formula & space group & method & result \\
\hline
RhCu & P-6m2 & DFT-PBEsol & unit cell volume 25.41 Å³; number of atoms in the cell 2; volume per atom 12.70 Å³ \\
Mo4Rh5Zn & P4/mmm & DFT (r2SCAN) & unit cell volume 142.7 Å³; number of formula units Z 1 \\
C₃Si₇ & No. 8 & GFN1-xTB (tight binding) & unit cell volume (20 atoms) 298.8 Å³; volume per atom 14.94 Å³ \\
Ba₃MgSe₉Ta₂ & No. 164 & hybrid DFT (HSE06) & unit cell volume 408.6 Å³; number of atoms in the cell 15 \\
TiVMo2Pd2 & Imma & r²SCAN-L & unit cell volume (Z = 4) 365.6 Å³; volume per atom 15.23 Å³ \\
CaSe₄SiTl₂ & No. 121 & BEEF-vdW & unit cell volume (16 atoms) 478.1 Å³ \\
F₆NbSr & No. 225 & DFT (r2SCAN) & unit cell volume 681.6 Å³; number of atoms in the cell 32; volume per atom 21.30 Å³ \\
AlN₅Sc₂Y₂ & No. 71 & PET-OMAD-S (machine-learned potential) & unit cell volume 240.5 Å³; number of formula units Z 2 \\
As₂CsGe₂K & No. 156 & rSCAN & unit cell volume 175.4 Å³; number of atoms in the cell 6 \\
BaRuRhP2 & I-4m2 & rVV10 & unit cell volume (Z = 2) 204.6 Å³ \\
AsIn₃Sb₂ & No. 44 & PET-OMAD-S (machine-learned potential) & unit cell volume (12 atoms) 388.1 Å³ \\
Ag₆Ca₃SiSn₅ & No. 42 & hybrid DFT (HSE06) & unit cell volume 1432 Å³; number of atoms in the cell 60; volume per atom 23.87 Å³ \\
Cr₂Re₃ & No. 123 & DFT-PBEsol & unit cell volume 132.6 Å³; number of atoms in the cell 10 \\
CdHgBr4 & C2/m & DFT (LDA) & unit cell volume 323.8 Å³; number of formula units Z 2 \\
AlPt₄Ta & No. 216 & HISS & unit cell volume 386.7 Å³; number of atoms in the cell 24 \\
Ba₄CaO₁₅Ti₅ & No. 123 & DFT (r2SCAN) & unit cell volume 312.0 Å³; number of formula units Z 1; volume per atom 12.48 Å³ \\
PdTaTiV₅ & No. 71 & PET-OMat-S (machine-learned potential) & unit cell volume 233.7 Å³; number of formula units Z 2; volume per atom 14.61 Å³ \\
rock salt neodymium phosphide & - & DFT-PBEsol & unit cell volume 192.7 Å³; number of formula units Z 4; volume per atom 24.08 Å³ \\
GaN₃ScY & No. 107 & revPBE & unit cell volume (Z = 2) 152.4 Å³ \\
PtNiCu & P3m1 & PET-OMat-S (machine-learned potential) & unit cell volume (3 atoms) 39.00 Å³ \\
Al₂HfO₆Sr & No. 123 & DFT-PBE & unit cell volume (Z = 1) 102.2 Å³ \\
BLi₆Si₂ & No. 189 & PET-OMat-S (machine-learned potential) & unit cell volume (9 atoms) 118.0 Å³; volume per atom 13.12 Å³ \\
RhTa₃ & No. 63 & PET-OMat-S (machine-learned potential) & unit cell volume 273.8 Å³; number of atoms in the cell 16 \\
Hg₄S₃Se & No. 156 & DFT-PBE & unit cell volume 447.8 Å³; number of formula units Z 2; volume per atom 27.99 Å³ \\